| crystal | space group | case | method | result |
|---|---|---|---|---|
| SnTiSr2O6 | C2/m, monoclinic | 119Sn nuclear gamma resonance (NGR) spectrum | DFT-r2SCAN | isomer shift against CaSnO3 or SnO2 (Sn) 0.03 mm/s; quadrupole splitting (Sn) -0.05 mm/s; field gradient Vzz (Sn) 0.63 ×10²¹ V/m²; field gradient's asymmetry (Sn) 0.43 |
| K2Sn(OH)6 | R-3 | 119Sn Mössbauer spectrum | DFT-r2SCAN | isomer shift against CaSnO3 or SnO2 (Sn) 0.10 mm/s; quadrupole splitting (Sn) 0.18 mm/s; field gradient Vzz (Sn) -2.20 ×10²¹ V/m²; field gradient's asymmetry (Sn) 0.00 |
| SnPtDy | P-62m, hexagonal | 119Sn nuclear gamma resonance (NGR) spectrum | DFT-r2SCAN | isomer shift against CaSnO3 or SnO2 (Sn) 1.62 mm/s; quadrupole splitting (Sn) -0.65 mm/s; field gradient Vzz (Sn) 7.44 ×10²¹ V/m²; field gradient's asymmetry (Sn) 0.55 |
| Sn2Ca6NS | Fm-3m, cubic | 119Sn nuclear gamma resonance (NGR) spectrum | r²SCAN+rVV10 | isomer shift against CaSnO3 or SnO2 (Sn) 1.85 mm/s; quadrupole splitting (Sn) 0.00 mm/s |
| SnMgSr2S5 | Cmc2_1, orthorhombic | 119Sn nuclear gamma resonance (NGR) spectrum | DFT-r2SCAN | isomer shift against CaSnO3 or SnO2 (Sn) 1.35 mm/s; quadrupole splitting (Sn) 0.55 mm/s; field gradient Vzz (Sn) -5.99 ×10²¹ V/m²; field gradient's asymmetry (Sn) 0.80 |
| Rb2Sn2SeS2 | C2/m | 119Sn Mössbauer spectrum | r²SCAN+rVV10 | isomer shift against CaSnO3 or SnO2 (Sn) 2.97 mm/s; quadrupole splitting (Sn) 0.66 mm/s; field gradient Vzz (Sn) -7.71 ×10²¹ V/m²; field gradient's asymmetry (Sn) 0.43 |
| SnAu4P10 | R3m, rhombohedral | 119Sn nuclear gamma resonance (NGR) spectrum | DFT-r2SCAN | isomer shift against CaSnO3 or SnO2 (Sn) 2.10 mm/s; quadrupole splitting (Sn) 0.71 mm/s; field gradient Vzz (Sn) -8.57 ×10²¹ V/m²; field gradient's asymmetry (Sn) 0.00 |
| TlCu2SnCl8 | P-1 | 119Sn Mössbauer spectrum | r²SCAN+rVV10 | isomer shift against CaSnO3 or SnO2 (Sn) 0.78 mm/s; quadrupole splitting (Sn) 0.87 mm/s; field gradient Vzz (Sn) -10.3 ×10²¹ V/m²; field gradient's asymmetry (Sn) 0.41 |
| SnCuSbS4 | Imma, orthorhombic | 119Sn nuclear gamma resonance (NGR) spectrum | DFT-r2SCAN | isomer shift against CaSnO3 or SnO2 (Sn) 1.54 mm/s; quadrupole splitting (Sn) 0.33 mm/s; field gradient Vzz (Sn) -3.96 ×10²¹ V/m²; field gradient's asymmetry (Sn) 0.34 |
| IrSnCuS4 | Imma, orthorhombic | 119Sn nuclear gamma resonance (NGR) spectrum | DFT-r2SCAN | isomer shift against CaSnO3 or SnO2 (Sn) 1.58 mm/s; quadrupole splitting (Sn) 0.51 mm/s; field gradient Vzz (Sn) -5.88 ×10²¹ V/m²; field gradient's asymmetry (Sn) 0.55 |
| Sn(SO4)2 | C2/m | 119Sn Mössbauer spectrum | r²SCAN+rVV10 | isomer shift against CaSnO3 or SnO2 (Sn) 0.01 mm/s; quadrupole splitting (Sn) 1.04 mm/s; field gradient Vzz (Sn) -11.2 ×10²¹ V/m²; field gradient's asymmetry (Sn) 0.86 |
| SnCoY3 | P2_1/m, monoclinic | 119Sn nuclear gamma resonance (NGR) spectrum | DFT-r2SCAN | isomer shift against CaSnO3 or SnO2 (Sn) 1.74 mm/s; quadrupole splitting (Sn) 0.25 mm/s; field gradient Vzz (Sn) -2.64 ×10²¹ V/m²; field gradient's asymmetry (Sn) 0.89 |
| Pt8Ga2Sn | C2/m | 119Sn Mössbauer spectrum | DFT-r2SCAN | isomer shift against CaSnO3 or SnO2 (Sn) 1.35 mm/s; quadrupole splitting (Sn) 1.28 mm/s; field gradient Vzz (Sn) -14.3 ×10²¹ V/m²; field gradient's asymmetry (Sn) 0.70 |
| Sn2In2S5 | C2/m, monoclinic | 119Sn nuclear gamma resonance (NGR) spectrum | r²SCAN+rVV10 | isomer shift against CaSnO3 or SnO2 (Sn) 3.31 mm/s; quadrupole splitting (Sn) 0.66 mm/s; field gradient Vzz (Sn) -7.95 ×10²¹ V/m²; field gradient's asymmetry (Sn) 0.09 |
| Sn2InLa2 | P4/mbm, tetragonal | 119Sn nuclear gamma resonance (NGR) spectrum | DFT-r2SCAN | isomer shift against CaSnO3 or SnO2 (Sn) 2.03 mm/s; quadrupole splitting (Sn) 1.59 mm/s; field gradient Vzz (Sn) -19.1 ×10²¹ V/m²; field gradient's asymmetry (Sn) 0.08 |
| Sn2Al3AuLa3 | P-62m, hexagonal | 119Sn nuclear gamma resonance (NGR) spectrum | DFT-r2SCAN | isomer shift against CaSnO3 or SnO2 (Sn) 1.98 mm/s; quadrupole splitting (Sn) 1.82 mm/s; field gradient Vzz (Sn) -22.0 ×10²¹ V/m²; field gradient's asymmetry (Sn) 0.00 |